Simulation summary

[r2SCAN+rVV10 with HSE06 band edges] monolayer WS2/Hf(10-10) interface (remark: the sheet didn't stay whole; this method failed a lab check: a barrier's change between two contacts, against spectra): E_c − E_F at the interface = 1.22 eV, E_F − E_v at the interface = 0.845 eV
[r2SCAN+rVV10 with HSE06 band edges] Fm-3m Au(111) on P31c Si3N4(10-10) (remark: this method failed a lab check: a barrier's change between two metals on one substrate): E_c − E_F at the interface = 4.81 eV, E_F − E_v at the interface = 1.33 eV; vs measured: Au on Si3N4 (amorphous): Schottky barrier for holes = 1.9 eV (film)
[r2SCAN+rVV10 with HSE06 band edges] trigonal Ti2O(01-11)/tetragonal Cu2ZnGeSe4(001) interface (remark: this method failed a lab check: a barrier's change between two metals on one substrate): E_c − E_F at the interface = 0.37 eV, E_F − E_v at the interface = 0.42 eV
[r2SCAN+rVV10 with HSE06 band edges] tetragonal Ta2Si(101)/tetragonal Ba2OTe(001) interface (remark: this method failed a lab check: a barrier's change between two metals on one substrate): E_c − E_F at the interface = 0.49 eV, E_F − E_v at the interface = 1.92 eV
[r2SCAN] Cl on an interstitial site at the C54-TiSi2(111)/Si(001) interface, 1.12×10¹⁴ per cm² (remark: another sort of site lies lower; a lone dopant may differ; an idealized interface; this method failed its lab check): electron barrier height = 0.39 eV, SBH for holes = 0.39 eV
[r2SCAN with HSE06 band edges] film of Zr on InAlP2(001) (remark: this method failed a lab check: a barrier's change between two contacts on one III–V crystal; this method failed a lab check: a barrier's change between two nitrides or other such compounds on Si or Ge): E_c − E_F at the interface = 1.02 eV, E_F − E_v at the interface = 1.21 eV
[r2SCAN+rVV10 with HSE06 band edges] tetragonal NbAs(103)/fluorite CaF2(111) interface (remark: this method failed a lab check: a barrier's change between two metals on one substrate): E_c − E_F at the interface = 3.46 eV, E_F − E_v at the interface = 6.03 eV
[r2SCAN+rVV10 with HSE06 band edges] interface between W(110) and LiCl(001): E_c − E_F at the interface = 3.60 eV
[r2SCAN with HSE06 band edges] film of ScSn2 on β-Ga2O3(100) (remark: this method failed its lab check): E_c − E_F at the interface = -0.01 eV, E_F − E_v at the interface = 4.19 eV
[r2SCAN+rVV10 with HSE06 band edges] fluorite-type PrH2(110)/c-BN(110) interface (remark: this method failed a lab check: a barrier's change between two metals on one substrate; 4f levels left out): E_c − E_F at the interface = 1.86 eV, E_F − E_v at the interface = 3.93 eV
[r2SCAN+rVV10 with HSE06 band edges] P-6m2 WC(10-10) on I4/mmm Ba3In2O6(001) (remark: this method failed a lab check: a barrier's change between two metals on one substrate): E_c − E_F at the interface = 0.18 eV, E_F − E_v at the interface = 1.94 eV
[r2SCAN with HSE06 band edges] film of WGe2 on AlN(000-1) (remark: this method failed its lab check): E_c − E_F at the interface = 2.56 eV, E_F − E_v at the interface = 3.05 eV
[r2SCAN+rVV10 with HSE06 band edges] monolayer GeS on Mg(0001) (remark: this method failed a lab check: a barrier's change between two contacts, against spectra): E_c − E_F at the interface = 0.674 eV, E_F − E_v at the interface = 1.726 eV
[r2SCAN+rVV10 with HSE06 band edges] P6/mmm ScB2(10-11) on P63/mmc MoTe2(0001) (remark: this method failed a lab check: a barrier's change between two metals on one substrate): E_c − E_F at the interface = 0.312 eV, E_F − E_v at the interface = 0.896 eV
[r2SCAN+rVV10 with HSE06 band edges] Pnma SrNbO3(010) on P63/mmc MoSe2(0001) (remark: this method failed a lab check: a barrier's change between two metals on one substrate): E_c − E_F at the interface = 0.46 eV, E_F − E_v at the interface = 0.94 eV
[r2SCAN with HSE06 band edges] Eu on AlSb(110) (remark: this method failed a lab check: a barrier's change between two contacts on one III–V crystal; this method failed a lab check: a barrier's change between two nitrides or other such compounds on Si or Ge): E_c − E_F at the interface = 0.888 eV, E_F − E_v at the interface = 0.683 eV